Computed values

- K2CdBr4 (P21): r2SCAN+rVV10 shifted to the HSE06 gap long-wavelength refractive index 1.73, high-frequency dielectric constant ε∞ 2.98, index of refraction at 589 nm 1.76, long-wavelength birefringence 0.014, birefringence at a wavelength of 589 nm 0.014, reciprocal dispersive power 29
- MnSn2TeO8 (Cmmm): r2SCAN+U E_f -1.71 eV per atom
- HfZr5Rh4Cu2 (I4mm): r2SCAN lowest optical phonon frequency at Γ (imaginary shown as negative) 41.77 cm-1
- amorphous Si3N4, interstitial H, mean over sites: HSE06 (remark: this method missed its lab check in oxides; a learned potential made the glass; only 2 of 12 sites gave a value) vertical transition level (0 → +1) relative to the valence band maximum 0.14 eV, 0 → +1 charge transition level below the conduction band bottom, atoms fixed in the relaxed structure of charge state 0 4.14 eV
- Nb7Mo (P4/mmm), -1.5% biaxial strain in the (110) plane: GFN1-xTB (tight binding) energy difference ΔE with respect to the unstrained lattice 4.732 meV atom⁻¹, half-trace of the in-plane stress tensor (compression negative) -3.050 GPa
- cadmium polonide (CdPo) (F-43m): HSE06+SOC thermopower of the undoped material at 300 K assuming DOS-proportional scattering -91 uV/K, thermopower of the undoped material at 600 K assuming DOS-proportional scattering -82 uV/K, thermopower of the undoped material at 900 K assuming DOS-proportional scattering -75 uV/K
- YBi2 (I4/mcm): r2SCAN+rVV10 Fermi-level DOS including spin-orbit effects 0.49 per eV per atom
- IrRuCuAl (F-43m): PBEsol lowest optical phonon frequency at Γ (imaginary shown as negative) 145.9 cm-1, electron-phonon coupling constant λ 0.453, average distance an electron travels between collisions at 300 K 3.746 nm
- In0.875Ga0.125As/AlAs0.3125Sb0.6875 heterojunction, (001) orientation, at the in-plane lattice constant of AlAs0.3125Sb0.6875: HSE06+SOC conduction band offset ΔEc (positive if lower in In0.875Ga0.125As) 1.204 eV, valence band offset ΔEv (positive if lower in AlAs0.3125Sb0.6875) -0.057 eV, calculated band gap Eg of In0.875Ga0.125As 0.348 eV, calculated band gap Eg of AlAs0.3125Sb0.6875 1.495 eV
- Rb2UO4 (I4/mmm): r2SCAN me* (DOS) 39 m₀, NC (300 K) 6.2e+21 cm⁻³, splitting between the lowest and second-lowest conduction bands 0.09 eV, hole effective mass mh* 3.2 m₀, mdh* 3.0 m₀, effective density of states at the valence band edge at 300 K 1.3e+20 cm⁻³
- K2SmP2S7 (C2), (001) slab, top layer K, then S: r2SCAN+rVV10 (remark: 4f levels left out) isotropic part of the surface stress tensor (positive for tension) 0.0 N/m
- CsKMnBr4 (P21/m): r2SCAN+U+rVV10 calculated minimum vertical gap between the valence and conduction bands 4.12 eV